Calculated properties

Within HSE06, double perovskite Sr2MgReO6 is found to have a magnitude of the largest Re magnetic moment within atomic spheres of 0.45 μ_B.
As measured, La2CuO4 (Cmce) has an ordered moment of 0.5 μB (for Cu, approximate value). orthorhombic lanthanum cuprate was studied in HSE06, where its magnitude of the largest Cu magnetic moment within atomic spheres equals 0.68 μ_B.
Within HSE06, ordered Sr1.5Ca0.5Bi (Ibam, No. 72) is found to have a magnitude of the largest Ca magnetic moment within atomic spheres of 0.23 μ_B and a magnitude of the largest Sr magnetic moment within atomic spheres of 0.20 μ_B.
Within HSE06, Ac3 O10 Os2 (C2/m, No. 12) is found to have a magnitude of the largest Os magnetic moment within atomic spheres of 0.84 μ_B and a magnitude of the largest O magnetic moment within atomic spheres of 0.17 μ_B.
Within HSE06, O16 P5 V2 (P2/c, No. 13) is found to have a magnitude of the largest V magnetic moment within atomic spheres of 1.19 μ_B.
Within HSE06, NiH2P2O6·6H2O (P21/c, No. 14) is found to have a magnitude of the largest Ni magnetic moment within atomic spheres of 1.74 μ_B.
Within HSE06, Br6 Cs2 Mn1 Tl1 (Fm-3m, No. 225) is found to have a magnitude of the largest Mn magnetic moment within atomic spheres of 4.39 μ_B.
Bi2MnRuO8 (Cmmm) was studied in HSE06, where its magnitude of the largest Mn magnetic moment within atomic spheres equals 3.55 μ_B and its magnitude of the largest Ru magnetic moment within atomic spheres equals 1.16 μ_B.
Cs2RhBr6 (Fm-3m) was studied in HSE06, where its magnitude of the largest Rh magnetic moment within atomic spheres equals 0.72 μ_B.
Within HSE06, Nd1 Se3 Yb1 (Cmcm, No. 63) (remark: 4f moments left out) is found to have a magnitude of the largest Yb magnetic moment within atomic spheres of 0.95 μ_B.
Ba2Fe2Ti4O13 (C2/m) was studied in HSE06, where its magnitude of the largest Fe magnetic moment within atomic spheres equals 3.94 μ_B and its magnitude of the largest O magnetic moment within atomic spheres equals 0.11 μ_B.
Tl3CrF6 (P21/c) was studied in HSE06, where its magnitude of the largest Cr magnetic moment within atomic spheres equals 2.44 μ_B.
Mg3 O4 V1 (P2/c, No. 13) was studied in HSE06, where its magnitude of the largest V magnetic moment within atomic spheres equals 2.20 μ_B.
Cl1 Co1 O2 Ra1 (Cmcm, No. 63) was studied in HSE06, where its magnitude of the largest Co magnetic moment within atomic spheres equals 1.72 μ_B.
Within HSE06, Cl2 I1 Mn1 Na1 (P21/m, No. 11) is found to have a magnitude of the largest Mn magnetic moment within atomic spheres of 4.39 μ_B.
Within HSE06, O8 Pd1 Rb1 S2 (C2/m, No. 12) is found to have a magnitude of the largest Pd magnetic moment within atomic spheres of 0.65 μ_B.
Within HSE06, Cl6 In1 Na2 V1 (P1, No. 1) is found to have a magnitude of the largest V magnetic moment within atomic spheres of 1.76 μ_B.
Within HSE06, Hf1 Mn1 O6 Sr2 (Fm-3m, No. 225) is found to have a magnitude of the largest Mn magnetic moment within atomic spheres of 2.59 μ_B.
Within HSE06, Cr2 Cs1 Ni1 O8 (P-1, No. 2) is found to have a magnitude of the largest Ni magnetic moment within atomic spheres of 0.93 μ_B.
F7 Mn1 Tl1 Zr1 (Cmcm, No. 63) was studied in HSE06, where its magnitude of the largest Mn magnetic moment within atomic spheres equals 4.31 μ_B.
Bi1 Li3 Mn1 O6 (C2, No. 5) was studied in HSE06, where its magnitude of the largest Mn magnetic moment within atomic spheres equals 2.65 μ_B.
Within HSE06, Nb2WSe2S4 (Cm) is found to have a magnitude of the largest Nb magnetic moment within atomic spheres of 0.28 μ_B and a magnitude of the largest W magnetic moment within atomic spheres of 0.26 μ_B.
Mg2 O8 V3 (P63mc, No. 186) was studied in HSE06, where its magnitude of the largest V magnetic moment within atomic spheres equals 0.80 μ_B.
Within HSE06, C4H12ORe (C2/c, No. 15) is found to have a magnitude of the largest Re magnetic moment within atomic spheres of 0.38 μ_B.
Hf1 O6 Sr2 V1 (C2/m, No. 12) was studied in HSE06, where its magnitude of the largest V magnetic moment within atomic spheres equals 0.78 μ_B.
Within HSE06, Ca1 Co4 Cu3 O12 (Im-3, No. 204) is found to have a magnitude of the largest O magnetic moment within atomic spheres of 0.15 μ_B.
Within HSE06, C3H10Cu2N14 (P-1, No. 2) is found to have a magnitude of the largest Cu magnetic moment within atomic spheres of 0.68 μ_B.
Li2FeTiO4 (Cc) was studied in HSE06, where its magnitude of the largest Fe magnetic moment within atomic spheres equals 3.43 μ_B.
Ni2SeS (P3m1) was studied in HSE06, where its magnitude of the largest Ni magnetic moment within atomic spheres equals 1.44 μ_B and its magnitude of the largest S magnetic moment within atomic spheres equals 0.17 μ_B.
beta-RbMnCl3·2H2O was studied in HSE06, where its magnitude of the largest Mn magnetic moment within atomic spheres equals 4.26 μ_B.
Within HSE06, RaMnOsO6 (C2) is found to have a magnitude of the largest Mn magnetic moment within atomic spheres of 2.58 μ_B, a magnitude of the largest Os magnetic moment within atomic spheres of 0.85 μ_B and a magnitude of the largest O magnetic moment within atomic spheres of 0.12 μ_B.
Within HSE06, Li5ThO5 (C2/m) is found to have a magnitude of the largest O magnetic moment within atomic spheres of 0.39 μ_B.